{"compound": "ordered Rb₀.₂₅K₀.₂₅Na₀.₅Mg₀.₂₅Zn₀.₇₅P", "space_group": "Cm, No. 8", "method": "DFT (LDA)", "remark": "doubtful: it includes the strain energy of another functional's geometry", "energy of mixing ΔE_mix (reference states: K₂Na₂MgZn₃P₄ and Rb₂Na₂MgZn₃P₄, both in space group Fmm2) [meV/atom]": 3.236}